{"compound": "film of BaF2(111) on WC(10-11)", "method": "r2SCAN+rVV10", "remark": "an idealized interface; this method failed its lab check", "frozen-ion A/C of the interface [m²/F]": -2.5, "EOT increase with ions held fixed [Å]": -0.9}